{"compound": "Li3Co2Pt7Ga4", "space_group": "P4/nmm", "method": "DFT (PBEsol)", "cell volume (Z = 2) [Å³]": 421.8, "volume per atom [Å³]": 13.18}